Simulation summary

Within r2SCAN with HSE06 band edges, the CrP2/Ge(100) interface (remark: this method failed its lab check) is found to have an n-SBH of 0.48 eV and a p-SBH of 0.17 eV.

Within HSE06 hybrid DFT, Rh2CuSn in P4/mmm, No. 123 is found to have a formation energy per atom of -0.44 eV/atom.

Within r2SCAN meta-GGA, Rh4Pt4Sn in I4/mmm, No. 139 is found to have an average interband contribution to Im(ε) in the 800–2500 nm range of 61.

Within r2SCAN+rVV10, BeGeCl4 in Cmcm is found to have an energy above the ground-state hull of 61 meV/atom, a cohesive energy of 3.47 eV/atom and a density ρ of 2.58 g/cm3.

Within HSEsol, ZrTe3O8 in Ia-3, No. 206 is found to have a net magnetization of 0.00 μ_B/atom.

Within rVV10, SnMo3Se2Te6 in P3m1, No. 156 is found to have a formation energy per atom of -0.16 eV/atom.

Within HSE06 hybrid DFT, the (110) surface of MgCrO4 in Cmcm (ending in O over Cr and 2 O, from the bulk band edges) is found to have a conduction band minimum below the vacuum level of 6.92 eV.

Ni8PdAuSn2 in P-1, No. 2 (at 2.5 GPa) was studied in GGA-PBEsol, where its V/N equals 12.5 Å3/atom.

Within AM05, Zn4SSe3 in Amm2, No. 38 (-1% uniaxial strain along [010]) is found to have a reciprocal of the direction-averaged inverse hole effective mass of 0.296 m₀.

La5Gd3O12 in P1, No. 1 was studied in r2SCAN meta-GGA, where its hole eff. mass (3° from [011]) equals 4.1 m₀, its effective mass of holes at 20° to the bc-plane normal equals 12 m₀ and its hole eff. mass (20° from [01−1]) equals 14 m₀.

InSb3Se6 in P21/m, No. 11 was studied in r2SCAN+rVV10, where its ΔE(VB1–VB2) equals 0.76 eV.

KGa3 in I-4m2, No. 119 was studied in r2SCAN meta-GGA, where its percent change in lattice parameter a per 1% change in volume equals 0.35 and its percent change in lattice parameter c per 1% change in volume equals 0.30.

LaIrZn3 in Cmcm, No. 63 was studied in r2SCAN meta-GGA, where its small-sphere absorption in water over the 400–700 nm range equals 18 μm²/μm³ and its small-sphere absorption in water over the 700–1350 nm range equals 4.6 μm²/μm³.

MgCr2O7 in P21, No. 4 was studied in r2SCAN meta-GGA, where its effective mass of holes at 7° to the bc-plane normal equals 7.2 m₀, its hole effective mass along b equals 7.3 m₀ and its effective mass of holes at 7° to the c-axis equals 26 m₀.

Within r2SCAN+rVV10, the (010) surface plane of LaPrCr2O6 in Pmc21, No. 26 (remark: 4f levels left out) is found to have a surface EA (semi-local DFT) of 2.52 eV and a surface ionisation potential from a semi-local functional of 4.99 eV.

BeCd3Se4 in P-43m, No. 215 was studied in r2SCAN-L, where its V/N equals 25.7 Å3/atom.